Rb3GaBi2 (Ibam) by r²SCAN+rVV10 => convex hull distance ΔE_hull 30 meV atom⁻¹, cohesive energy 2.20 eV atom⁻¹, theoretical density 4.79 g cm⁻³, formation energy E_f calculated with spin–orbit coupling (SOC) -0.427 eV atom⁻¹
Cr2ZrTaO8 (Cmmm) by r²SCAN+U (remark: has imaginary modes; without LO-TO splitting) => maximum zone-center phonon frequency (no LO-TO splitting) 814 1/cm
Ba(OH)2·H2O (Pmc21, orthorhombic) by r²SCAN+rVV10 => compression modulus 43 GPa
Rb3InNp3S8 (R-3m, rhombohedral) by r²SCAN+rVV10 => electronic density of states N(EF) with SO coupling 0.20 per eV per atom
Pd8Pt3Au (P-1, triclinic) by r2SCAN meta-GGA => on-site magnetic moment m_Au 0.06 μ_B
Sr3PdGa3Ge2 (P-62m, hexagonal) by r2SCAN meta-GGA => width of the hyperbolic frequency range 0.00 eV, average interband contribution to Im(ε) in the 800–2500 nm range 24
KTeO2F (P21/c, monoclinic) by r2SCAN meta-GGA => V/N 18.3 Å³ per atom
fluorite CaF2(110) with a cubic SiGe(110) overlayer by r²SCAN+rVV10 with HSE06 band edges => valence band discontinuity ΔEv (positive if higher in SiGe) 7.42 eV, conduction band discontinuity ΔEc (positive if higher in SiGe) -1.06 eV